DFT results

When Pt$_{12}$Rh$_{3}$Ni in P4/mmm is calculated with r²SCAN, the unit cell volume (16 atoms) is 236.6 Å³.

When LiTi$_{2}$Sb$_{3}$ in P$\bar{4}$m2 is calculated with r²SCAN, the unit cell volume is 122.2 Å³, the number of atoms in the cell is 6 and the volume per atom is 20.36 Å³.

When RbCs$_{3}$Fr$_{2}$H$_{6}$ in Cm is calculated with PET-MAD-S 1.6+D3(BJ) (machine-learned potential), the cell volume V is 746.5 Å³ and the number of formula units Z is 2.

We ran r2SCAN+rVV10 on Cu$_{4}$Rb$_{2}$Se$_{3}$ in Fmmm and found that its unit cell volume is 986.8 Å³ and its number of atoms in the cell is 36.

When Nb$_{2}$CSe$_{2}$ in P$\bar{3}$m1 is calculated with vdW-DF-C09, the volume of the unit cell (5 atoms) is 86.06 Å³.

When Bi$_{2}$ZrHf$_{3}$P$_{2}$ in P3m1 is calculated with r²SCAN, the unit-cell volume is 171.5 Å³ and the number of atoms in the cell is 8.

When W$_{2}$Ca$_{3}$O$_{7}$ in I4/mmm is calculated with r²SCAN, the volume of the conventional unit cell is 304.4 Å³, the number of atoms in the cell is 24 and the volume per atom is 12.68 Å³.

When Ta2NbB4 in Immm is calculated with r²SCAN, the unit cell volume is 145.0 Å³ and the number of formula units Z is 2.